crystal & symmetry & theory & result \\
\hline
Ag2SiSe3 & P2_1/c & DFT-HSE06 & unit cell volume (24 atoms) 597.5 Å³ \\
NiIr7 & Fm-3m & PET-OMat-S (machine-learned potential) & cell volume 453.5 Å³; number of formula units Z 4 \\
TiNbCu4 intermetallic & F-43m & DFT (LDA) & cell volume V (Z = 4) 307.3 Å³; volume per atom 12.80 Å³ \\
Nb8Ag3Pd intermetallic & C2/m & MACE-MPA-0 (machine-learned potential) & cell volume V 425.4 Å³; number of formula units Z 2; volume per atom 17.72 Å³ \\
scandium gallium nitride ScGa2N3 & P3m1 & DFT-PBEsol & unit cell volume 73.91 Å³; number of formula units Z 1 \\
LiSc2NbO6 & P21/c & DFT-r2SCAN & volume of the conventional unit cell 219.8 Å³; number of atoms in the cell 20 \\
AuSn intermetallic & P2_1/m & optPBE-vdW & conventional cell volume (4 atoms) 93.64 Å³ \\
Nb2CoAl3 intermetallic & P6_3/mmc & DFT-r2SCAN & cell volume V 175.9 Å³; number of atoms in the cell 12 \\
strontium lutetium tantalum oxide Sr2LuTa3O11 & P2_1/m & DFT-HSE06 & volume of the conventional unit cell 430.1 Å³; number of formula units Z 2 \\
elpasolite Cs2NaYF6 & Fm-3m & r²SCAN+rVV10 & unit-cell volume (40 atoms) 717.2 Å³ \\
Ga3Al2As4Sb & R3m & r²SCAN+D4 & unit-cell volume (hexagonal axes) 711.5 Å³; number of atoms in the cell 30 \\
spinel CdCr2S4 & Fd-3m & DFT-r2SCAN & cell volume V (Z = 8) 1088 Å³ \\
hafnium rhodium carbide Hf3Rh2C2 & I4/mmm & DFT-r2SCAN & volume of the conventional unit cell 198.1 Å³; number of formula units Z 2 \\
magnesium tin nitride MgSnN2 & P3m1 & PET-OMat-S+D3(BJ) (machine-learned potential) & volume of the unit cell 56.32 Å³; number of atoms in the cell 4 \\
KBa2V3O9 & P-3m1 & PBE+U & conventional cell volume (15 atoms) 185.4 Å³ \\
PdNiCu4Ga4 & P4mm & PW91 & unit-cell volume (Z = 1) 137.0 Å³; volume per atom 13.70 Å³ \\